Task: estimate the r2SCAN, from the optical spectrum result for the Ba-Be-Pb compound BaBePb3 (space group No. 221).
Answer: Drude plasma frequency 6.09 eV

Task: estimate the PBEsol, from the optical spectrum result for the Li-Ca-Al compound LiCaAl (space group No. 62) (wavelength: 350, thickness: 10).
Answer: Drude plasma frequency 2.39 eV

Q: What does PBEsol, from the optical spectrum give for ordered LiMgGa2.5Al0.5 (space group No. 123) (wavelength: 300, thickness: 10)?
A: The Drude plasma frequency is 8.19 eV.

Task: estimate the r2SCAN+rVV10, from the optical spectrum result for niobium molybdenum silicide (NbMoSi4) (space group No. 123).
Answer: Drude plasma frequency 3.73 eV

Q: What does r2SCAN+rVV10, from the optical spectrum give for FO2Re (space group No. 123)?
A: The Drude plasma frequency is 6.22 eV.

Task: estimate the r2SCAN, from the optical spectrum result for barium niobium oxide (Ba3Nb10O20) (space group No. 10).
Answer: Drude plasma frequency 2.02 eV

Task: estimate the r2SCAN, from the optical spectrum result for PdAs2 (space group Pa-3).
Answer: Drude plasma frequency 2.04 eV

Task: estimate the r2SCAN, from the optical spectrum result for gold antimonide (AuSb4) (space group No. 166).
Answer: Drude plasma frequency 5.35 eV

Task: estimate the r2SCAN, from the optical spectrum result for lithium copper chloride (Li3Cu6Cl5) (space group No. 123).
Answer: Drude plasma frequency 2.64 eV

Q: What does r2SCAN, from the optical spectrum give for tetragonal Si2Y?
A: The Drude plasma frequency is 5.61 eV.

Task: estimate the PBEsol, from the optical spectrum result for the Ta-Au-Ga compound Ta6AuGa (space group No. 200) (wavelength: 633, thickness: 10).
Answer: Drude plasma frequency 3.81 eV

Q: What does r2SCAN+rVV10, from the optical spectrum give for NbSSe (space group No. 186)?
A: The Drude plasma frequency is 1.66 eV.